The (10-1) facet of Sr2SnGeTe4 (P2/m, monoclinic) (outermost layer Te, subsurface SrSn, from the bulk band edges) was studied in HSE, where its surface electron affinity (EA) equals 2.52 eV. The (11-20) facet of LaMgCuP2 (P3m1, trigonal) (outermost layer LaMgCuP2, subsurface LaMgCuP2, from the bulk band edges) was studied in HSE, where its surface electron affinity (EA) equals 2.97 eV. A two-dimensional structure of ordered GaTe0.5Se0.5 (C2/m, monoclinic) (thickness 1 layer) was studied in r2SCAN+rVV10, where its surface electron affinity (EA) equals 3.86 eV. Within GGA-PBEsol, the (11-20) surface of MgBeSe2 (P3m1) (9.7 Å film) is found to have a surface electron affinity (EA) of 2.91 eV. Within r²SCAN, the (11-20) surface of Pb2ZrTiO6 (R3m) (ending in O over half a plane of O and Pb2ZrTiO2, from the bulk band edges) is found to have a surface electron affinity (EA) of 2.00 eV. Within HSE, the (010) facet of Na2CoGeO4 (Pc, monoclinic) (outermost layer O, subsurface NaCo, O and O, from the bulk band edges) is found to have a surface electron affinity (EA) of 2.28 eV. Within HSE, a (010) film of Fe2P2O7 (about 12 Å thick, with Sn for the outermost Fe) (remark: doubtful) is found to have an electron affinity (EA) of 2.35 eV. Within r²SCAN, the (100) facet of LaSeCl (Pnma, orthorhombic) (7.5 Å thin film) is found to have a surface electron affinity (EA) of 3.88 eV. The (101) facet of Nd4Ni3O8 (I4/mmm, tetragonal) (outermost layer half a layer of O, subsurface Nd, O, Nd, O and NiO, from the bulk band edges) was studied in r2SCAN+U (remark: 4f levels left out), where its surface electron affinity (EA) equals 2.58 eV. Within HSE, the (100) facet of ordered Ba0.2Ca0.8Te (C2/m, monoclinic) (13.1 Å thin film) is found to have a surface electron affinity (EA) of 3.39 eV. The (11-20) facet of SrGaSiH (P3m1, trigonal) (4.2 Å thin film) was studied in HSE12, where its surface electron affinity (EA) equals 2.87 eV. Within r2SCAN+rVV10, the (010) facet of Sm(NH2SO3)3·H2O (P-1, triclinic) (outermost layer H, subsurface N, from the bulk band edges) (remark: 4f levels left out) is found to have a surface electron affinity (EA) of 1.46 eV.